Calculated properties

With r²SCAN, we obtain for Ti(CO3)2 in P2_1/c an energy above hull of 47 meV/atom, a cohesive energy of 6.08 eV/atom and a density of 2.67 g/cm³.
Calculations on Rb2Tl3PuO6 in C2/m with r²SCAN yield an energy above hull of 25 meV/atom, a cohesive energy of 4.04 eV/atom, a density of 7.64 g/cm³ and a formation energy with spin-orbit coupling of -1.718 eV/atom.